Simulation summary

compound	space group	case	theory	remark	result
Ba3Ga(BO3)3	R-3	-	DFT (r2SCAN)	-	bulk over shear modulus 2.06; longitudinal sound speed 5.50 km/s; transverse sound speed 2.99 km/s; mean sound speed 3.33 km/s; Debye temperature 421 K; minimum lattice thermal conductivity 1.1 W/(m K)
In2K3Cl5	I4/mmm, no. 139	lattice fixed to that of K3In2Br5	DFT (r2SCAN)	-	lowest optical phonon at the zone centre (negative if imaginary) -53.22 cm⁻¹; mean electronic relative permittivity 3.006; long-wavelength refractive index (mean over directions) 1.734
MgNa6O4	P6_3mc, no. 186	-	DFT (r2SCAN)	-	electron effective mass 0.42 m_e
Cu3LuBa2O6	P4/mmm, no. 123	-	DFT (r2SCAN)	-	energy above hull 1 meV/atom; cohesive energy 5.21 eV/atom; density 7.02 g/cm³
Ni3Y6La	Cmc2_1, no. 36	-	DFT (r2SCAN)	-	states at the Fermi level 0.77 per eV per atom
RhAlCa2O5	Cmc2_1, no. 36	-	r2SCAN shifted to the HSE06 gap	-	refractive index at long wavelengths 2.06; electronic permittivity 4.26; refractive index at 589 nm 2.13; birefringence at long wavelengths 0.162; birefringence at 589 nm 0.193; Abbe number 21
Sc3N2	P-3m1, no. 164	-	DFT (r2SCAN)	-	highest phonon frequency 564 cm-1; mean phonon frequency 343 cm-1; Debye temperature of the mean phonon frequency 658 K; widest phonon gap 39 cm-1; zero point energy 63.8 meV/atom; isochoric specific heat at 298 K 0.604 J/(g K)
GaNiCa2	R3m, no. 160	-	DFT (r2SCAN)	-	highest phonon energy 30 meV
W2O11P2	Pnma, no. 62	point defect Li_i	r2SCAN with HSE06 band edges	further charges may be stable	zero phonon line (hole capture at charge 0) 3.15 eV; relaxation energy (hole capture at charge 0) 0.67 eV; mean phonon energy (hole capture at charge 0) 112 meV; lower bound on the Huang Rhys factor (hole capture at charge 0) 6.0; classical barrier to nonradiative capture (hole capture at charge 0) 2.29 eV; emission peak if radiative (hole capture at charge 0) 2.48 eV
Ni2LaBaP2	P-3m1, no. 164	-	DFT (r2SCAN)	-	electrons per atom (filled shells, Ba 5p) 6.0; band centre from the Fermi level (filled shells, Ba 5p) -13.57 eV; electrons per atom (filled shells, La 5d) 2.2; electrons per atom (filled shells, La 4f) 0.2; band centre from the Fermi level (filled shells, La 4f) -1.78 eV; electrons per atom (filled shells, Ni 3d) 8.9
Bi2Te2S	R3m, no. 160	-	r2SCAN+rVV10 and r2SCAN	-	strongest Raman line 68 cm-1; strongest Raman line percent of area 23; strongest Raman line efficiency 76000 ×10⁻⁹ per cm per sr; total Raman efficiency 330000 ×10⁻⁹ per cm per sr; mean electronic permittivity 19.67
Sc2HfPt3SnSb2	P-4m2	-	r2SCAN+rVV10	-	density 10.62 g/cm³; energy above competing phases 1 meV/atom; cohesive energy 5.95 eV/atom
Ga3Pd4Mg2	C2/m, no. 12	-	DFT (r2SCAN)	-	interband ε2 (3 eV) 6.7; interband ε2 (5 eV) 6.9
Al5P4Sb	R3m	-0.5% biaxial strain in the (0001) plane	HSEsol	-	computed smallest direct gap 1.370 eV
P31c Si3N4(10-10) on P63/mmc AgCoO2(0001), fit 2	-	-	r2SCAN+rVV10	-	work of separation 1.72 J/m²; shortest distance across 2.07 Å; interface dipole 0.745 eV
PdMg2Ca8	C2/m, no. 12	-	DFT (r2SCAN)	-	mean Bader charge (Ca) 1.10 e; mean Bader charge (Mg) -2.73 e; mean Bader charge (Pd) -3.35 e